* FeTe in Fm-3m: LDA (remark: not the ground state) cell volume V 147.9 Å³, number of formula units Z 4
* SrZrTe3 in Pnma: r2SCAN+rVV10 cell volume 638.2 Å³, number of formula units Z 4
* K2AgIn3Se6 in C2/c: AM05 unit cell volume 2943 Å³, number of formula units Z 8
* Ga8Te2Se3S3 in P3m1: MACE-MPA-0+D3(BJ) (machine-learned potential) volume of the conventional unit cell (16 atoms) 399.2 Å³